Computed values

Q: What does PBEsol+DMFT give for Nb2CSe2 [R-3m]?
A: The Sommerfeld constant is 2.845 mJ/(mol K²).

Q: What does PBEsol+DMFT give for rhombohedral V2O3?
A: The Sommerfeld constant is 80.35 mJ/(mol K²).

Q: What does PBEsol+DMFT give for SnMn3Nb2 [R-3m] (with the lattice vectors of Nb2Mn3Ge)?
A: The Sommerfeld constant is 94.80 mJ/(mol K²).

Task: estimate the PBEsol+DMFT result for FeN [I4/mmm].
Answer: Sommerfeld constant 68.60 mJ/(mol K²)

Q: What does PBEsol+DMFT give for Ni2Te [Cmcm] (+1.5% (010) biaxial strain, out-of-plane dimension fixed)?
A: The Sommerfeld constant is 12.189 mJ/(mol K²).

Q: What does PBEsol+DMFT give for Ni2ZrAs2 [P-3m1]?
A: The Sommerfeld constant is 8.675 mJ/(mol K²).

Task: estimate the PBEsol+DMFT result for the (110) surface of Ir3CoSi2 [Pmc21] (3.5 Å film).
Answer: Sommerfeld constant 45.564 mJ/(mol K²)

Q: What does PBEsol+DMFT give for Co2NiSi3P6 [C2] (+1.2% biaxial strain in the (010) plane)?
A: The Sommerfeld constant is 20.51 mJ/(mol K²).

Task: estimate the PBEsol+DMFT result for V2CP2 [C2/m].
Answer: Sommerfeld constant 5.615 mJ/(mol K²)

Task: estimate the PBEsol+DMFT result for TiZrHf4N4 [P2/m].
Answer: Sommerfeld constant 7.59 mJ/(mol K²)

Q: What does PBEsol+DMFT give for Co4NiCu3 [R-3m] (at 7.5 GPa)?
A: The Sommerfeld constant is 121.76 mJ/(mol K²).

Task: estimate the PBEsol+DMFT result for GaCo4 [I4/m].
Answer: Sommerfeld constant 48.980 mJ/(mol K²)

Task: estimate the PBEsol+DMFT result for RuTi3 [Cmcm].
Answer: Sommerfeld constant 10.208 mJ/(mol K²)

Q: What does PBEsol+DMFT give for InPd [P6/mmm]?
A: The Sommerfeld constant is 2.772 mJ/(mol K²).

Task: estimate the PBEsol+DMFT result for a CuMgS2(11-20) slab [P3m1] (5.7 Å thin film).
Answer: Sommerfeld constant 5.456 mJ/(mol K²)

Q: What does PBEsol+DMFT give for Mn4Pt [I4/m] (remark: not the ground state)?
A: The Sommerfeld constant is 43.520 mJ/(mol K²).